First-principles data

rSCAN gives Rh5Pt [P4/mmm] a volume of the unit cell (6 atoms) of 84.02 Å³.
r2SCAN gives silicon(IV) oxide [C222_1] a volume of the conventional unit cell (24 atoms) of 358.7 Å³ and a volume per atom of 14.94 Å³.